First-principles data

r2SCAN meta-GGA run on Ra2BiCmO6 (C2/m) finished: energy above hull = 0.0 meV/atom, cohesive energy = 5.12 eV/atom, density = 9.77 g/cm³, net moment = 0.00 μB per formula unit, formation energy with spin-orbit coupling = -2.468 eV/atom
r2SCAN meta-GGA run on La2CoNi3P4 (P-4m2) finished: site moments (Co) = 1.40 μB
DFT (PBEsol) run on NpPd2Si2 (I4/mmm), +1.2% biaxial strain in the (110) plane (remark: not the ground state) finished: net magnetic moment = 0.75 μB/atom
r2SCAN + SOC run on Co3Pt (Pmmm) finished: spin magnetisation = 1.48 T; vs measured: Co3Pt (hexagonal, P63/mmc): saturation magnetisation = 1.382 T
r2SCAN with HSE06 band edges run on Ag2SiO3 (P2_12_12_1), N_O defect, site 4a at 0.2 0.65 0.71, in equilibrium with the phases into which the crystal would decompose finished: formation energy with Fermi level at valence band top (charge -1) = 5.75 eV
r2SCAN meta-GGA run on Gd5O4(SeO3)2Br3 (C2/m) finished: rms displacement along one axis at 298 K (Gd) = 0.080 Å, rms displacement along one axis at 298 K (Se) = 0.085 Å, rms displacement along one axis at 298 K (Br) = 0.134 Å, rms displacement along one axis at 298 K (O) = 0.116 Å
r2SCAN+U run on Co2Ti3Sb(PO4)6 (P1) finished: elastic constant (C11) = 159 GPa, elastic constant (C12) = 71.0 GPa, elastic constant (C13) = 83.8 GPa, elastic constant (C22) = 197 GPa, elastic constant (C23) = 84.3 GPa, elastic constant (C33) = 190 GPa
r2SCAN+rVV10 run on Sc2O3(110)/SiO2(100) (I-42d) junction finished: shortest distance across = 1.61 Å
r2SCAN meta-GGA run on KCrP2O5S2 (C2) finished: formation energy = -1.94 eV/atom
r2SCAN shifted to the HSE06 gap + SOC run on Cs4Pb3F10 (I4/mmm) finished: refractive index at 589 nm (across c) = 1.74, refractive index at 589 nm (along c) = 1.73
r2SCAN meta-GGA run on Ca2Sc2Si2O (I4/mmm) finished: rms displacement along one axis at 298 K (Ca) = 0.093 Å, rms displacement along one axis at 298 K (Sc) = 0.080 Å, rms displacement along one axis at 298 K (Si) = 0.080 Å, rms displacement along one axis at 298 K (O) = 0.082 Å
DFT (PBEsol) run on BaSr3Co2Pd2N2 (Fmmm), -0.5% biaxial strain in the (010) plane finished: lowest optical phonon at the zone centre (negative if imaginary) = -33.94 cm⁻¹
AM05 run on Ti2Rh (I4/mmm) finished: density of states within about 0.2 eV of the Fermi level = 0.468 states/eV per atom, mean Fermi velocity = 4.161 10⁵ m/s
r2SCAN + SOC run on TmAuGe (P6_3mc), negative charge carriers (e⁻) (remark: The undoped crystal's own electrons and holes change the coefficient by 10 μV/K or more up to 10²¹ per cm³ at 300 K, up to 10²¹ at 600 K and up to 10²¹ at 900 K, and the second set's often at heavier doping and lower temperature too. Those values hang on the overlap, and on giving electrons and holes the same relaxation time. r2SCAN can close a real gap) finished: Seebeck coefficient at 900 K (doping 1e+18 per cm³) = -30 μV/K, Seebeck coefficient at 900 K (doping 1e+19 per cm³) = -32 μV/K, Seebeck coefficient at 900 K (doping 1e+20 per cm³) = -44 μV/K, Seebeck coefficient at 900 K (doping 1e+21 per cm³) = -96 μV/K
r2SCAN meta-GGA run on Heusler ScNi2Sn (Fm-3m) finished: rms displacement along one axis at 0 K (Sc) = 0.043 Å, rms displacement along one axis at 0 K (Ni) = 0.051 Å, rms displacement along one axis at 0 K (Sn) = 0.035 Å
r2SCAN meta-GGA run on Mg2GeO4 (Fddd) finished: quadrupole coupling size (Ge) = 28.4 MHz, highest NQR line (Ge) = 4.64 MHz, field gradient Vzz (O) = 7.55 ×10²¹ V/m², field gradient's asymmetry (O) = 0.44, quadrupole coupling size (O) = 4.67 MHz, highest NQR line (O) = 1.35 MHz
r2SCAN + SOC run on Tl3AsS4 (Pnma) finished: r2SCAN gap with the coupling = 1.63 eV; vs measured: band gap = 1.8 eV
r2SCAN with HSE06 band edges run on AgCuO2 (C2/m), H_i defect, in equilibrium with the phases into which the crystal would decompose finished: formation energy with Fermi level at valence band top (charge +1) = 0.17 eV, formation energy with Fermi level at valence band top (charge 0) = 0.99 eV
r2SCAN meta-GGA run on Sc5ZrIr4 (P4/mmm) finished: absorption of a small sphere in water (400 to 700 nm) = 22 μm²/μm³, absorption of a small sphere in water (700 to 1350 nm) = 4.1 μm²/μm³
r2SCAN+rVV10 run on CaY2O2 (I4/mmm) finished: net magnetic moment = 0.00 μB/atom
r2SCAN+rVV10 run on Mg2Sn(111)/TiO2(101) (P4_2/mnm) junction finished: work of separation = 1.09 J/m², shortest distance across = 1.99 Å, interface dipole = -1.32 eV
r2SCAN meta-GGA run on CuMg2(PO4)2 (P-1) finished: site moments (Cu) = 0.70 μB
r2SCAN+U run on SrMo3(BO3)4 (P1) finished: elastic constant (C45) = 13.5 GPa, elastic constant (C46) = -1.5 GPa, elastic constant (C56) = -4.8 GPa
r2SCAN meta-GGA run on Cs2RuO4 (Pnma) finished: field gradient Vzz (Ru) = 0.88 ×10²¹ V/m², field gradient's asymmetry (Ru) = 0.12, quadrupole coupling size (Ru) = 9.74 MHz, highest NQR line (Ru) = 2.91 MHz